Simulation summary

[r2SCAN+rVV10] Ti2MoWS2Te6 (Cm): mean separation ⟨d⟩ between molybdenum and its 6 closest neighbors = 2.722 Å, mean separation ⟨d⟩ between tungsten and its 6 closest neighbors = 2.722 Å